Computed values

r2SCAN meta-GGA run on Cs2U2O7 (C2/m, monoclinic), at T = 300 K finished: median group velocity of heat-carrying phonons along the direction of highest thermal conductivity = 1.7 km/s, median lifetime of phonons carrying heat along the best-conducting direction = 0.91 ps
r2SCAN+rVV10 run on Cd4SeS3 (Pmn2_1, orthorhombic) finished: root mean square displacement (RMSD) of S along the crystallographic a axis at 298 K = 0.122 angstrom, r.m.s. amplitude of vibration of sulfur parallel to the b axis at 298 K = 0.123 angstrom, 298 K rms displacement ⟨u_c²⟩^(1/2) of sulfur atoms = 0.127 angstrom
OFR2 run on TaCu5 (P-62m) finished: optical reflectance for 589 nm light = 53.18 %, n(589 nm) = 3.463, 589 nm extinction coefficient = 3.109, n(193 nm) = 1.134, 193 nm extinction coefficient = 1.733
r2SCAN+U run on Sr23CaNi24O72 (Cm) finished: ρ_calc = 5.32 g/cc, energy above the lowest-energy combination of other phases = 2 meV atom⁻¹
HSE06 hybrid DFT run on MgFeRhO4 (P4_122, tetragonal) finished: max abs(m) in Fe atomic spheres = 3.83 μB, max abs(m) in O atomic spheres = 0.15 μB
r2SCAN meta-GGA run on double perovskite LiLa2TaO6 finished: distance to the convex hull = 3 meV atom⁻¹, cohesive energy = 6.84 eV atom⁻¹, ρ_calc = 7.21 g/cc, ΔE_f with SOC = -3.394 eV atom⁻¹
r2SCAN+rVV10 shifted to the HSE06 gap run on C14H28N2O8 (P-1) finished: direct absorption onset at α = 1 μm⁻¹ = 7.26 eV, calculated excess of the optical onset over the energy gap = 0.72 eV, direct absorption onset at α = 10 μm⁻¹ = 7.58 eV, direct-transition absorption coefficient α(589 nm) = 0.00 per μm, limiting efficiency of a 0.5-micrometre-thick solar cell based on the direct absorption spectrum = 0.0 %
r2SCAN with HSE06 band edges run on InAl3N4 (Cm, monoclinic), C substituting for N (CN), Wyckoff position 2a (0.69, 0, 0.69) finished: ZPL position for electron capture by a center of charge 0 = 2.26 eV, Franck-Condon shift d_FC for capture of an electron by a center of charge 0 = 0.76 eV, avg. phonon energy (e⁻ capture at q = 0) = 72 meV, lower limit on the Huang–Rhys factor for electron capture by a center of charge 0 = 10.6, classical barrier for electron capture by multiphonon emission at a center of charge 0 = 0.73 eV, peak emission energy E_em for electron capture at charge 0 (if radiative) = 1.49 eV
HSE06 hybrid DFT run on CaTiPb2O6 (F-43m, cubic) finished: ρ_calc = 7.544 g/cc, average nearest-neighbour interatomic distance = 2.135 angstrom, lattice constant a = 8.077 angstrom, mean Ti-site bond distance (CN = 6) = 1.933 angstrom
r2SCAN meta-GGA run on Cd2Si(P2O7)2 (C2/c, monoclinic) finished: density-of-states mass of conduction electrons = 0.56 m0, CB effective density of states at 300 K = 1.1e+19 cm^-3, energy distance from the lowest conduction band to the next = 0.79 eV, hole eff. mass = 11 m0, DOS effective mass m*_DOS (holes) = 14 m0, valence band effective density of states N_v at 300 K = 1.3e+21 cm^-3
r2SCAN meta-GGA run on MoFe2ZnN (P4/mmm, tetragonal) finished: density of electronic states at ε_F = 0.53 per eV per atom
r2SCAN with HSE06 band edges run on Al7BN8 (Cm, monoclinic), Si interstitial (Si(i)), in the growth limit that most favours this defect finished: formation energy at the VBM for charge state 0 = 5.55 eV
r2SCAN + SOC run on Ca4Bi6O13 (Amm2, orthorhombic) finished: valence-band spin-splitting energy = 0.00 meV, spin-splitting coefficient α_VB = 0.09 eV Å, conduction-band spin splitting Δ_c = 22 meV, spin-splitting parameter α of the conduction band = 0.86 eV Å
r2SCAN+rVV10 run on RbPa2SbS8 (Cm, monoclinic) finished: antimony electric field gradient (V_zz) = -24.8 ×10²¹ V/m², EFG asymmetry (Sb) = 0.92, unsigned quadrupole coupling constant (QCC) of Sb = 326 MHz, max. NQR freq. (Sb) = 87.2 MHz
r2SCAN meta-GGA run on Gd3CoGe2 (Pnma, orthorhombic) finished: formation enthalpy = -0.74 eV atom⁻¹
r2SCAN+rVV10 run on C20H22CuO4 (P-1, triclinic) finished: average Bader charge of Cu = 1.20 e, average Bader charge of H = 0.03 e, average Bader charge of C = 0.14 e, average Bader charge of O = -1.17 e